Formula & Symmetry & Functional & Remark & Magnetic moment [μB per formula unit] \\
\hline
sodium tetrachlorogallate (NaGaCl4) & P2_12_12_1 & r2SCAN+rVV10 & - & 0.00 \\
Na2TlBi & Fm-3m & r2SCAN+rVV10 & - & 0.00 \\
AuTi3N & Pm-3m & PBEsol & the magnetic order is undecided & 0.48 \\
Co3FeY2 & R-3m & LDA & - & 3.42 \\
Ir3ThB2 & P6/mmm & PBE & - & 0.00 \\
CrZnO3 & R-3 & AM05 & another spin order may be lower & 2.0 \\
Ga16Pd7Zr6 & Fm-3m & r2SCAN & - & 0.00 \\
InBa3O4F & P-43m & r2SCAN & - & 0.00 \\
Ti7CdC6H2 & R-3m & LDA & - & 0.00 \\
Mg2CaLi4Si2N6 & P-1 & r2SCAN & - & 0.00 \\
SbFeO3 & R3c & LDA & not the ground state & 4.45 \\
CaNiF5 & Immm & AM05 & - & 0.00 \\